Simulation summary

tin telluride SnTe (P63/mmc)
functional: r2SCAN+rVV10
Sn 5s PDOS at EF (states/eV/Sn atom): 0.028
Sn 5p PDOS at EF (states/eV/Sn atom): 0.18
Te 5s PDOS at EF (states/eV/Te atom): 0.025
Te 5p PDOS at EF (states/eV/Te atom): 0.061

intermetallic LiMgHf2Rh4 (R-3m)
functional: r²SCAN
ħω_p: 4.81 eV
square root of the mean-square Fermi velocity: 6.37 ×10⁵ m/s
interconnect figure of merit ρλ: 14.7 ×10⁻¹⁶ Ω m²
lowest plasma frequency ωp: 4.79 eV
largest principal plasma frequency: 4.82 eV
ρλ product along the best axis: 14.7 ×10⁻¹⁶ Ω m²

tungsten cobalt phosphide WCoP (P-62m)
functional: r²SCAN
lightness (L*): 76
CIE a*: -1
b* coordinate in CIELAB colour space: 2
chroma C*: 2

intermetallic Y2Co3Ga4 (Fmmm)
functional: r²SCAN
ħω_p: 3.74 eV
square root of the mean-square Fermi velocity: 4.10 ×10⁵ m/s
interconnect figure of merit ρλ: 16.5 ×10⁻¹⁶ Ω m²
lowest plasma frequency ωp: 3.59 eV
largest principal plasma frequency: 3.96 eV
ρλ product along the best axis: 14.4 ×10⁻¹⁶ Ω m²

HgCdO2 (R-3m)
functional: r²SCAN
remark: without LO-TO splitting
highest-frequency Γ mode without LO–TO splitting: 651 cm⁻¹

wurtz-stannite Li2CdSnS4
functional: r²SCAN
remark: signs depend on the cell's orientation
ionic contribution to the Pockels coefficient r33: 0.12 pm/V
ionic contribution to the Pockels coefficient r23: -0.48 pm/V
ionic contribution to the Pockels coefficient r51: -0.46 pm/V
ionic contribution to the Pockels coefficient r42: 0.15 pm/V
ionic contribution to the Pockels coefficient r13: 0.05 pm/V

HfGeSe (P4/nmm)
functional: r²SCAN
centroid of the occupied Se 4p PDOS (EF = 0): -4.63 eV

popovite (Cu5O2(AsO4)2)
functional: r2SCAN shifted to the HSE06 gap
real part of the refractive index at 589 nm with the electric field 43° off the a axis: 1.98
n(589 nm) at 23° from the b axis: 2.14
n(589 nm) at 44° from c: 2.22

CaPd2In2 (P4/nmm)
functional: r²SCAN
theoretical VBM–CBM gap: 0.0 eV

Ca4Mn3O3(BO3)3(CO3) (P63)
functional: r2SCAN+U
NV (300 K): 1.9e+20 cm^-3
separation of the two highest valence bands in the VBM spin channel: 0.00 eV
depth of the opposite-spin valence-band top below the VBM: 1.77 eV

BiInTeO6 (P-31c)
functional: r2SCAN shifted to the HSE06 gap
n(E ⊥ c) at 589 nm: 2.19
refractive index for 589 nm light polarised parallel to the c-axis: 2.17

AlCrAsO6 (P-31c)
functional: r2SCAN+U
EFG tensor eigenvalue Vzz for Al: 0.69 ×10²¹ V/m²
η of the EFG at Al: 0.00
abs(CQ) for Al: 2.44 MHz
highest nuclear quadrupole resonance frequency of aluminum: 0.733 MHz
EFG tensor eigenvalue Vzz for Cr: 2.71 ×10²¹ V/m²
η of the EFG at Cr: 0.00

rubidium scandium tantalum oxide Rb3ScTa2O8 (P-3m1)
functional: r²SCAN
electron effective mass m*: 1.30 m0

Sn2Se2S (Cmc21)
functional: r2SCAN+rVV10
Sn–S nearest-neighbor distance: 2.70 Å
Sn–Se nearest-neighbor distance: 2.76 Å

intermetallic CaPd4InSn2 (R-3m)
functional: r²SCAN
Ca 3d PDOS at EF (states/eV/Ca atom): 0.24
Pd 4d PDOS at EF (states/eV/Pd atom): 0.19
In 5s PDOS at EF (states/eV/In atom): 0.061
In 5p PDOS at EF (states/eV/In atom): 0.17
Sn 5s PDOS at EF (states/eV/Sn atom): 0.087
Sn 5p PDOS at EF (states/eV/Sn atom): 0.46

Sr4GaON3 (Pbca)
functional: r²SCAN
elastic modulus c44: 49.0 GPa
elastic modulus c55: 62.0 GPa
elastic modulus c66: 26.5 GPa

Hf2SnS2Se4 (P3m1), uniaxial [11-20] strain of +1%
functional: r2SCAN+D3(BJ)
lowest optical phonon frequency at Γ (imaginary shown as negative): 17.19 cm⁻¹

intermetallic Pd4Pt5Sn4 (I4/m)
functional: r²SCAN
absorption cross section per unit volume of a small sphere in water from 400 to 700 nm: 17 μm²/μm³
absorption cross section per unit volume of a small sphere in water from 700 to 1350 nm: 4.8 μm²/μm³

intermetallic LaCu2Al9 (I41/amd)
functional: r²SCAN
ε2 at 0.5 eV excluding the intraband (Drude) term: 197
ε2 at 0.75 eV excluding the intraband (Drude) term: 130
ε2 at 1 eV excluding the intraband (Drude) term: 94
ε2 at 1.25 eV excluding the intraband (Drude) term: 62
ε2 at 1.5 eV excluding the intraband (Drude) term: 44
ε2 at 2 eV excluding the intraband (Drude) term: 25

gold(100) deposited on zinc gallium selenide (001)
functional: r2SCAN+rVV10
minimum distance across the interface d_min: 2.54 Å
interface dipole (ID): -0.578 eV

intermetallic Fe5Ni (Cmmm)
functional: r²SCAN
elastic modulus c44: 60.2 GPa
elastic modulus c55: 116 GPa
elastic modulus c66: 103 GPa

strontium manganese iron oxide Sr3Mn2FeO9 (P-3m1)
functional: r2SCAN+U
per-axis rms displacement of Sr atoms from equilibrium at 298 K: 0.076 Å
per-axis rms displacement of Mn atoms from equilibrium at 298 K: 0.052 Å
per-axis rms displacement of Fe atoms from equilibrium at 298 K: 0.058 Å
per-axis rms displacement of O atoms from equilibrium at 298 K: 0.083 Å

La2Rh4FeP3 (P-4m2)
functional: PBEsol+DMFT
largest local d moment surviving at long times in the paramagnet: 2.463 μ_B
maximum equal-time d-shell moment: 2.701 μ_B

aluminum chloride AlCl3 (R-3)
functional: r2SCAN+rVV10 shifted to the HSE06 gap
n(E ⊥ c) at 589 nm: 1.82
refractive index for 589 nm light polarised parallel to the c-axis: 1.78
measured: AlCl3 (C2/m): refractive index 1.56 (at 589 nm)

Rb2NpBr2Cl4 (I4/mmm)
functional: r2SCAN+U
abs(m_spin) on Np (SOC): 2.74 μ_B

WVS3Se (P3m1), +0.5% biaxial strain in the (0001) plane
functional: rVV10
V/N: 19 A^3/atom

Sc2Mo (P4/nmm)
functional: G₀W₀@r2SCAN
G0W0 electron lifetime at 2 eV: 3.6 fs
inelastic mean free path of electrons at 2 eV from one-shot GW: 0.8 nm
inelastic mean free path of electrons at 5 eV from one-shot GW: 0.3 nm
inelastic lifetime τ of 2 eV holes in the G0W0 approximation: 3.1 fs
hot-hole inelastic mean free path λh at 2 eV from one-shot GW: 0.8 nm

Ti2CN (P4/mmm), dilute Hf_Ti defect
functional: r²SCAN
remark: with a chemical potential of -2.06 eV for the replaced atom
E_sol relative to the pure solute element: -1.93 eV

lanthanum technetium iron silicide La2TcFeSi2 (P-4m2), (001) facet
functional: r²SCAN
vacuum work function: 2.3 eV

intermetallic Ag2AlSn (P4/mmm)
functional: r²SCAN
spectral extent of optical hyperbolicity: 0.00 eV
absorptive part ε2 of the interband dielectric function averaged from 800 to 2500 nm: 43

Ti4SiC2As (P-6m2)
functional: r²SCAN
average DOS within approximately ±0.2 eV of the Fermi level: 0.396 states/eV per atom

intermetallic CaHfTiIr2 (I-4m2)
functional: r²SCAN
unscreened Drude ħω_p: 3.41 eV
smallest eigenvalue of the unscreened plasma frequency tensor: 3.12 eV
lowest plasmon energy: 11.03 eV
solar absorptance at zero transmittance: 51 %
visible light transmittance of a 10 nm film: 31 %
spectral extent of optical hyperbolicity: 0.00 eV